Computed values

When nitrogen replacing tellurium in strontium calcium telluride SrCa2Te3 (Immm) (Wyckoff position 4j (0.5, 0, 0.17)) is calculated with r2SCAN+rVV10 with HSE06 band edges, the spectral width of the emission at T = 300 K (e⁻ capture, initial q = 0) is 0.43 eV.
When Pb2Sn2CdTe5 (P3m1) is calculated with PBEsol, the electron effective mass is 0.17 m_e.
We ran r2SCAN+rVV10 on K8P2Po (Immm) and found that its mean net atomic charge of K from Bader analysis is 0.71 e, its mean net atomic charge of P from Bader analysis is -2.08 e and its mean net atomic charge of Po from Bader analysis is -1.53 e.
When CsSc2W6Si6N18 (C2/m) is calculated with r2SCAN, the volumetric mass density is 7.02 g/cc, the crystal binding energy relative to isolated atoms is 6.31 eV/atom and the total density of states (TDOS) at EF is 0.23 per eV per atom.
When the cobalt aluminum chloride CoAl2Cl8 (C2/c) is calculated with r2SCAN+U+rVV10, the dNN(Al–Cl) is 2.09 Å and the dNN(Co–Cl) is 2.45 Å.
We ran PBEsol on MnRhCoZn (F-43m) and found that its B0 is 210 GPa.
We ran r2SCAN+U on the barium cobalt oxide BaCoO2 (P3121) and found that its per-axis rms displacement of Ba atoms from equilibrium at 0 K is 0.039 Å, its per-axis rms displacement of Co atoms from equilibrium at 0 K is 0.043 Å and its per-axis rms displacement of O atoms from equilibrium at 0 K is 0.065 Å.
When the sodium actinium cobalt oxide NaAc4Co3O12 (Im-3) is calculated with r2SCAN+U, the free-carrier plasma frequency is 1.91 eV, the Fermi velocity vF (rms) is 4.57 ×10⁵ m/s, the ρ·λ is 69.3 ×10⁻¹⁶ Ω m² and the spin polarization of the current is 98 %.
We ran r2SCAN+rVV10 on Ir(100) deposited on TiAl(001), fit 4 and found that its interface separation energy is 7.83 J/m², its shortest interatomic distance across the interface is 2.63 Å and its work function of the film minus that of the substrate is 1.01 eV.
We ran r2SCAN+rVV10 with HSE06 band edges on a strontium-on-indium antisite defect in strontium indium selenide SrIn2Se4 (Fddd) (Wyckoff site 32h, x = 0.09, y = 0.0, z = 0.95, growth conditions giving the lowest defect formation energy) (remark: further charges may be stable) and found that its energy of defect formation with the Fermi level at the gap centre is 1.35 eV.
We ran r2SCAN+U on Li3Co3(PO4)4 (P1) and found that its dNN(P–O) is 1.47 Å, its dNN(Li–O) is 1.82 Å and its dNN(Co–O) is 1.85 Å.
When As on Se's site in Sc2Se3 (Fddd) (site 32h at 0.12 0.37 0.21) is calculated with HSE06 (remark: further charges may be stable), the (+3/0) level relative to the valence band maximum is 0.13 eV, the (+3/0) level's depth below the conduction band minimum is 1.33 eV, the (0/−1) level relative to the valence band maximum is 0.44 eV and the (0/−1) level's depth below the conduction band minimum is 1.02 eV.
When Ge migration by the interstitial mechanism in InGaAs2 (ordered zinc-blende, charge +2) is calculated with RPA+ on HSE06's orbitals (remark: The program warned of gap_may_close), the barrier height for (0 0 1) in-plane migration is 1.01 eV.
When the potassium neptunium fluoride K3NpF6 (P21/c) is calculated with r2SCAN, the valence-band separation Ev1 − Ev2 within the VBM spin channel is 0.00 eV.
When BaW2TeO9 (P21) is calculated with HSE06, the electronic dielectric constant is 3.95, the refractive index n is 1.99, the Δn is 0.102, the reflectivity below the band gap is 0.109 and the αel is 21.8 Å³ per formula unit.
We ran r2SCAN+U+rVV10 on LiV2F10·2H2O (P1) and found that its electric field gradient (EFG) Vzz at lithium nuclei is 0.09 ×10²¹ V/m², its η of the EFG at Li is 0.15, its magnitude of the Li quadrupole coupling constant is 0.087 MHz and its highest zero-field quadrupole resonance frequency of the Li nuclei is 0.044 MHz.
We ran r2SCAN's bands fitted to HSE06's (with spin-orbit coupling) on ordered Sn0.5Ge0.5Te (P2/m) and found that its Eg used (HSE06+SOC) is 0.31 eV.
When the (110) surface of ThIrBi (F-43m) (9.6 Å film) is calculated with HSE06, the theoretical Eg is 0.45 eV.
When CsCdPO4 (P21) is calculated with r2SCAN, the strongest IR peak position is 976 cm^-1, the highest infrared intensity among the vibrational modes is 606 km/mol, the summed IR intensity ΣI_IR is 3795 km/mol and the largest ωLO among the polar modes is 1091 cm^-1.
We ran HSE06 on hafnium replacing yttrium next to an interstitial hydrogen atom in cubic Y2O3 and found that its metastable (+2/+1) level relative to the valence band maximum is 4.86 eV, its metastable (+2/+1) level's depth below the conduction band minimum is 0.79 eV, its metastable (+1/0) level relative to the valence band maximum is 1.48 eV and its metastable (+1/0) level's depth below the conduction band minimum is 4.18 eV.
We ran r2SCAN with HSE06 band edges on Te on Sb's site in AgNiSbS3 (P212121) and found that its ZPL (h⁺ capture at q = 0) is 0.99 eV, its relaxation energy E_rel (hole capture, initial charge 0) is 0.14 eV, its mean phonon energy of the q → q + 1 hole-capture transition with q = 0 is 20 meV, its lower limit of the Huang-Rhys parameter for hole capture at q = 0 is 6.9, its classical hole capture barrier (q = 0) is 1.33 eV and its emission peak energy for radiative hole capture in charge state 0 is 0.86 eV.
We ran r2SCAN+rVV10 shifted to the HSE06 gap on Rb4Sb2S5 (Cm) and found that its direct absorption edge (α = 1 μm⁻¹) is 3.10 eV, its theoretical energy difference ΔE (absorption onset minus band gap) is 0.09 eV, its direct absorption edge (α = 10 μm⁻¹) is 3.61 eV, its 589 nm absorption coefficient due to k-conserving transitions is 0.00 per μm and its ideal solar cell efficiency for a 0.5 μm thick absorber with direct absorption only is 3.2 %.
We ran r2SCAN on intermetallic TiTa5Ir2 (P-4m2) and found that its enthalpy of formation is -0.57 eV/atom.
When intermetallic LiPtBi2 (P-3m1) is calculated with r2SCAN, the C_abs/V of a small sphere in water (400–700 nm) is 17 μm²/μm³ and the C_abs/V of a small sphere in water (700–1350 nm) is 4.1 μm²/μm³.